ScNi8P2(001) (C2/m), 13.4 Å film by r2SCAN => calculated electronic band gap 0.0 eV
tausonite (strontium titanium oxide) by HSE06 => calculated electronic band gap 3.4 eV [experimental value: band gap = 3.2 eV (bulk)]